PET-OMat-S (machine-learned potential) gives orthorhombic VMo (space group Pmmn) a cell volume of 116.7 Å³ and a number of atoms in the cell of 8.